Formula; Symmetry; Case; observed; Theory; Remark; Result
LaMg2Zn4; I4/mmm; (211) surface; -; r2SCAN meta-GGA; -; surface energy 1.0 J/m2
BaPtCuZn; R3m; -; -; AM05; -; energy of formation -0.4 eV/atom
zinc blende copper(I) chloride; F-43m; -; band gap = 3.3 eV (approximate); HSEsol; -; theoretical least direct gap 2.29 eV
9R-barium ruthenate; R-3m; +1.6% strain applied along the [0001] axis; -; r2SCAN meta-GGA; -; lowest optical phonon at the zone centre (negative if imaginary) 60.55 cm⁻¹
InAlO3; R3c; -1.5% biaxial strain in the (0001) plane, other dimensions held; -; DFT (PBEsol); -; "hole mass (harmonic mean over directions) 2.413 m_e; energy relative to the unstrained cell 7.900 meV/atom; mean in-plane stress, positive in tension -8.533 GPa"
Pd2Pt3Zn4; P-3m1; -; -; r2SCAN meta-GGA; -; "shear modulus 50.5 GPa; Young's modulus 139 GPa; Poisson ratio 0.37; density 13.7 g/cm³; hydrostatic bulk modulus 183 GPa; universal anisotropy index 3.0"
CsRb2InP2; Ibam; -; -; r2SCAN+rVV10; -; "field gradient Vzz (Cs) -17.6 ×10²¹ V/m²; field gradient's asymmetry (Cs) 0.30; quadrupole coupling size (Cs) 1.46 MHz; highest NQR line (Cs) 0.309 MHz; field gradient Vzz (Rb) -7.51 ×10²¹ V/m²; field gradient's asymmetry (Rb) 0.54"
amorphous W56B10N34 (at.%); -; -; -; r2SCAN meta-GGA; "a learned potential made the glass; this method failed its lab check"; "total thermal conductivity (100 K) 1.38 W/(m K); total thermal conductivity (150 K) 1.93 W/(m K); total thermal conductivity (200 K) 2.45 W/(m K); total thermal conductivity (250 K) 2.96 W/(m K); total thermal conductivity (400 K) 4.51 W/(m K); total thermal conductivity (500 K) 5.59 W/(m K)"
Li2BaMg2Si2; R-3m; -; -; HSE06 with spin–orbit coupling; -; "undoped Seebeck coefficient (300 K) -42 μV/K; undoped Seebeck coefficient (600 K) -36 μV/K; undoped Seebeck coefficient (900 K) -36 μV/K"
amorphous Ge26Se61S13; -; -; -; r2SCAN with HSE06's shift; a learned potential made the glass; refractive index at 1550 nm 2.377
lithium orthogermanate (Li4GeO4); Cmcm; Ge vacancy defect; -; r2SCAN with HSE06 band edges; further charges may be stable; "transition level above valence band (-3/-4) 4.59 eV; transition level below conduction band (-3/-4) 1.60 eV"
Y6Ru5Ag; Immm; -; -; r2SCAN meta-GGA; -; "states at the Fermi level per eV per atom of its element (Y 4d) 0.40; states at the Fermi level per eV per atom of its element (Ru 4d) 0.48; states at the Fermi level per eV per atom of its element (Ag 4d) 0.046"